Computed values

Q: What does r²SCAN+rVV10 give for cubic Laves phase Pt2Ce?
A: The E_coh is 6.63 eV atom⁻¹.

Q: What does r²SCAN give for kagome Sn2Fe3 (space group R-3m, #166)?
A: The E_coh is 4.03 eV atom⁻¹.

Task: estimate the RPA result for Cu2Mg Laves phase (at the r²SCAN equilibrium geometry).
Answer: E_coh 2.75 eV atom⁻¹

Q: What does r²SCAN give for chalcostibite CuSbS2?
A: The E_coh is 3.39 eV atom⁻¹.

Task: estimate the r²SCAN result for LiV3O8 (lithium vanadium oxide) (space group P2_1/m, #11).
Answer: E_coh 5.70 eV atom⁻¹

Q: What does r²SCAN give for MgZn2-type Mn2Hf?
A: The E_coh is 4.49 eV atom⁻¹.

Q: What does r²SCAN give for spinel CuRh2S4 (space group Fd-3m)?
A: The E_coh is 4.36 eV atom⁻¹.